formula  symmetry  functional  result
L21 Fe2MnGe  -  DFT-r2SCAN  interband ε2 at 0.5 eV 52; interband ε2 at 0.75 eV 42; interband ε2 at 1 eV 39; interband ε2 at 1.25 eV 36; interband ε2 at 1.5 eV 29; interband ε2 at 2 eV 24
HfPdPt  P-3m1, trigonal  DFT-r2SCAN  average net Bader charge per Hf atom 1.92 e; average net Bader charge per Pd atom -0.50 e; average net Bader charge per Pt atom -1.42 e